First-principles data

Compound	Space group	Theory	Remark	Result
monoclinic C4N4O4Sn	P2_1/c	r2SCAN+D3(BJ)	-	conventional cell volume 752.2 Å³; number of formula units Z 4
BaMo2O4	Imma	r²SCAN	-	unit cell volume 403.5 Å³; number of atoms in the cell 28
calcite-type indium(III) borate	-	r2SCAN+rVV10	-	volume of the unit cell (hexagonal axes) 312.1 Å³; number of atoms in the cell 30
Ti2Ni2GeSi	R3m	r²SCAN	-	volume of the conventional unit cell (hexagonal axes) 521.2 Å³; number of atoms in the cell 36
rhombohedral AlIn4N5	R3m	r²SCAN	-	unit cell volume (hexagonal axes) 437.2 Å³; number of formula units Z 3
triclinic SbI3ClF7	P1	PBE+D3(BJ)	doubtful	volume of the conventional unit cell (Z = 1) 292.5 Å³
Sr5Au2Ga	I4/mcm	r²SCAN	-	cell volume V 1090 Å³; number of atoms in the cell 32
rhombohedral Ni2Pt2Co	R3m	r²SCAN	-	cell volume V (hexagonal axes) 194.3 Å³; number of formula units Z 3; volume per atom 12.95 Å³